First-principles data

| Compound | Symmetry | Method | N(E_F) [per eV per atom] |
|---|---|---|---|
| hexagonal SrIrGe | P63/mmc, #194 | r2SCAN meta-GGA | 0.57 |
| cubic Mg13Al16 | I-43m, #217 | r2SCAN meta-GGA | 0.40 |
| monoclinic Zn2Ga5Al5 | C2/m, #12 | r2SCAN meta-GGA | 0.35 |
| monoclinic EuMnOTe2 | C2/m, #12 | r2SCAN meta-GGA | 0.87 |
| tetragonal La2YInN | P4/mmm, #123 | r²SCAN+rVV10 | 0.42 |
| monoclinic Ba2PtAu6Zn | C2/m, #12 | r2SCAN meta-GGA | 0.39 |
| tetragonal PdPtCuSn | I-4m2, #119 | r2SCAN meta-GGA | 0.32 |
| rhombohedral Ba2Sr2Sn15 | R-3m, #166 | r2SCAN meta-GGA | 0.56 |
| orthorhombic BaCu2GaAl2 | Cmcm, #63 | r2SCAN meta-GGA | 0.21 |
| monoclinic PtV2Te6 | C2/m, #12 | r²SCAN+rVV10 | 0.61 |
| tetragonal Zr12AgIn3 | P4/mmm, #123 | r2SCAN meta-GGA | 0.95 |
| orthorhombic MgPd6Ga5 | Cmmm, #65 | r2SCAN meta-GGA | 0.33 |
| Fr5IrO6 | C2/m | r2SCAN meta-GGA | 0.44 |
| cubic RhZn3 | Pm-3m, #221 | r2SCAN meta-GGA | 0.47 |
| Sr3CaPt2 | C2/m | r2SCAN meta-GGA | 0.33 |
| tetragonal Nb3Au | P4/mmm, #123 | r2SCAN meta-GGA | 0.83 |
| rhombohedral Cs3Mn2I8 | R-3m, #166 | r²SCAN+U+rVV10 | 0.54 |
| orthorhombic Nb5VRu6 | Immm, #71 | r2SCAN meta-GGA | 0.62 |
| Sc3Rh2Ir | P-3m1 | r2SCAN meta-GGA | 0.29 |
| cubic MoCr10C3 | Fm-3m, #225 | r2SCAN meta-GGA | 0.53 |
| BaAuAl6 | P4/mmm | r2SCAN meta-GGA | 0.25 |
| Y2Co4GaGe3 | P-4m2 | r2SCAN meta-GGA | 0.71 |
| orthorhombic BaSrZn10 | Pmmm, #47 | r2SCAN meta-GGA | 0.37 |
| monoclinic AuRhTe4 | C2/m, #12 | r²SCAN+rVV10 | 0.33 |
| orthorhombic PdCu5Al6 | Cmmm, #65 | r2SCAN meta-GGA | 0.19 |
| monoclinic Sr2CaScSe4 | P2/m, #10 | r²SCAN+rVV10 | 0.31 |
| tetragonal ScCu5Sn2 | P4/mmm, #123 | r2SCAN meta-GGA | 0.32 |
| monoclinic YSc4Rh2 | P21/m, #11 | r2SCAN meta-GGA | 0.99 |
| ZrSnS2 | R-3m | r2SCAN meta-GGA | 0.50 |
| Pt7Zn12 | Pbam | r2SCAN meta-GGA | 0.23 |
| YMgZr2 | P4mm | r2SCAN meta-GGA | 1.03 |
| CoRu3 | P63/mmc | r2SCAN meta-GGA | 0.99 |